When Cu2RhPt [I4/mmm] is calculated with SevenNet-l3i5 (machine-learned potential) (remark: doubtful: it relaxed to a cell whose proportions differ from the given one's by over 8%), the lowest zone-centre optic mode frequency (negative when imaginary) is 105.8 1/cm.
When Li2TaNbO6 [R3] is calculated with PW91, the hole effective mass (harmonic mean over directions) is 2.207 m0.